Calculated properties

DFT-PBEsol gives the (010) facet of Ni5Ge [Cmmm] (15.5 Å film) a surface energy of 2.7 J/m².